With r2SCAN, we obtain for CrNiAl12 [Amm2] an E_f of -0.1 eV/atom.
With MACE-MPA-0 (machine-learned potential), we obtain for Cu2ZnSiS2Se2 [C2] an E_f of -0.5 eV/atom.
With r2SCAN, we obtain for Sc4RuRh2Sn [R-3m] an E_f of -0.8 eV/atom.
Calculations on TaNbPtS6 [Cm] with SCAN (remark: doubtful: it includes the strain energy of another functional's geometry) yield an E_f of -0.9 eV/atom.
Calculations on SrNbP2O8 [C2/m] with r²SCAN+D3(BJ)-ATM yield an E_f of -2.8 eV/atom.
Calculations on ZnFeSnO4 [P4122] with r²SCAN+U yield an E_f of -1.7 eV/atom.
With r2SCAN, we obtain for Li4Cu3Mn3Sn2O16 [Cm] an E_f of -1.7 eV/atom.
With r2SCAN, we obtain for Zr4InBi2 [I-42d] an E_f of -0.4 eV/atom.
With r2SCAN, we obtain for NiPd4Al5 [P4/mmm] an E_f of -0.8 eV/atom.
Calculations on Ag2TiS3 [Cmc21] with MS-B86bl (remark: doubtful: it includes the strain energy of another functional's geometry) yield an E_f of -0.6 eV/atom.
With r2SCAN, we obtain for Ca3La2Fe2Nb2As2N6S [I4/mmm] an E_f of -1.4 eV/atom.
With PET-OMat-S (machine-learned potential), we obtain for NiAs-type BeTe [P63/mmc] an E_f of 0.1 eV/atom.
Calculations on CeCuGeH [P-3m1] with r2SCAN yield an E_f of -0.6 eV/atom.
With PBEsol+SOC, we obtain for In3Se [R-3m] (remark: doubtful: it includes the strain energy of another functional's geometry) an E_f of -0.2 eV/atom.
Calculations on GeCF [P-3m1] with r²SCAN+rVV10 yield an E_f of -0.7 eV/atom.
With r2SCAN, we obtain for Lu2IrO5 [C2/m] an E_f of -2.7 eV/atom.
With HSE06, we obtain for Y6In3O2 [I4/mmm] an E_f of -1.4 eV/atom.
With r2SCAN, we obtain for Rb3CoRh2S6 [C2/m] an E_f of -0.8 eV/atom.
Calculations on AgAu2CuIn2 [P3m1] with PBEsol yield an E_f of 0.0 eV/atom.
With r2SCAN, we obtain for Sr2Pt3ZnSb4 [P-4m2] an E_f of -0.8 eV/atom.
Calculations on TiMn2Rh [F-43m] with r2SCAN yield an E_f of -0.4 eV/atom.
Calculations on InAg [P63/mmc] with rev-vdW-DF2 yield an E_f of 0.0 eV/atom.
Calculations on ScTiNi4Al2 [P4/mmm] with r²SCAN+rVV10 yield an E_f of -0.6 eV/atom.
Calculations on La2Rh3SnGe4 [P-4m2] with r2SCAN yield an E_f of -0.8 eV/atom.
With r2SCAN, we obtain for SrLaScTiO6 [Pc] (no spin) an E_f of -3.6 eV/atom.
With r2SCAN, we obtain for YScPtAg [P4mm] an E_f of -0.8 eV/atom.
With r2SCAN, we obtain for InAl2P3 [Cc] an E_f of -0.6 eV/atom.
Calculations on CaY2BeO5 [P21/c] with r2SCAN yield an E_f of -3.4 eV/atom.
Calculations on CoGaGe2 [P-3m1] with r2SCAN yield an E_f of -0.1 eV/atom.
Calculations on GdBiSO2 [Cm] with r2SCAN (remark: doubtful: it includes the strain energy of another functional's geometry) yield an E_f of -2.0 eV/atom.
With r2SCAN, we obtain for Ag2CdSnTe4 [I-4] an E_f of -0.3 eV/atom.
Calculations on Sn3Cd2S5 [C2/m] with MS-PBEl (remark: doubtful: it includes the strain energy of another functional's geometry) yield an E_f of -0.3 eV/atom.